| compound | method | remark | volumetric mass density [g/cm³] | E [GPa] | ⟨CN⟩ | mean nearest-neighbour bond distance [Å] | formation energy per atom (E_form) [eV atom⁻¹] |
|---|---|---|---|---|---|---|---|
| amorphous Ge32Te24Se25S19 | r²SCAN+rVV10 | a learned potential made the glass | 4.292 | 17.864 | 2.657 | 2.432 | -0.132 |